[r2SCAN+rVV10] Bi4Po3S3 (R3m): unit cell volume (hexagonal axes) = 931.2 Å³, number of atoms in the cell = 30
[r2SCAN] HfZrN2Se (C2/m): unit cell volume = 303.2 Å³, number of formula units Z = 4
[r2SCAN] WF3 (R-3c): unit cell volume (hexagonal axes, 24 atoms) = 337.4 Å³
[r2SCAN] Fe4Ni3H3 (R3): unit cell volume (hexagonal axes, 30 atoms) = 255.3 Å³
[PET-MAD-S 1.6 (machine-learned potential)] ZnHfF6 (R-3): unit cell volume (hexagonal axes, 24 atoms) = 344.4 Å³
[rev-vdW-DF2] KAg2SbS3 (P-1): unit cell volume (Z = 4) = 685.7 Å³
[r2SCAN] AgCuTlInTe4 (I-4): unit cell volume (16 atoms) = 523.9 Å³
[LDA] NiAs-type NiS: unit cell volume (Z = 2) = 49.68 Å³
[r2SCAN+rVV10] VRuGa (I4mm): unit cell volume (6 atoms) = 80.32 Å³
[r2SCAN] CaFeO(BO3) (Ama2): unit cell volume = 313.3 Å³, number of formula units Z = 4
[optPBE-vdW] BaMgGa2Al (I-4m2): unit cell volume (10 atoms) = 244.3 Å³, volume per atom = 24.43 Å³
[PET-OMat-S (machine-learned potential)] Ir2CuNi (I-4m2): unit cell volume (8 atoms) = 103.8 Å³